Calculated properties

Hf2ZrTi3Nb3Ga3 (#35) | BEEF-vdW | unit cell volume: 436.3 Å³ | number of formula units Z: 2 | volume per atom: 18.18 Å³
manganese tin bromide MnSnBr4 (#18) | r²SCAN+U+rVV10 | volume of the conventional unit cell (12 atoms): 364.3 Å³
Ti2CrIr intermetallic (#123) | optPBE-vdW | unit cell volume: 57.78 Å³ | number of formula units Z: 1
Ge3HfO8 (P2/m) | PBEsol | volume of the conventional unit cell (12 atoms): 121.9 Å³
Al2TaSbO8 (#8) | PBE | unit cell volume: 295.5 Å³ | number of atoms in the cell: 24 | volume per atom: 12.31 Å³
yttrium boride YB6 (#221) | PET-OMAD-S (machine-learned potential) | volume of the conventional unit cell (Z = 1): 67.71 Å³ | volume per atom: 9.672 Å³
MnSc2O4 (Fd-3m) | r²SCAN | unit-cell volume (56 atoms): 687.1 Å³ | volume per atom: 12.27 Å³
La2Co2P2N (#12) | r²SCAN | unit cell volume (14 atoms): 236.6 Å³